Calculated properties

We ran GGA-PBEsol on InAl2N3 (I-4m2) (-4.5% biaxial strain in the (001) plane) and found that its strain-induced change in total energy is 36.48 meV atom⁻¹ and its mean in-plane stress σ∥ (positive = tensile) is -11.52 GPa.

When cubic zinc(II) oxide (#216) (-4.5% uniaxial strain along [111], other dimensions held) is calculated with revPBE, the strain-induced change in total energy is 17.04 meV atom⁻¹ and the σ (uniaxial, tension positive) is -9.285 GPa.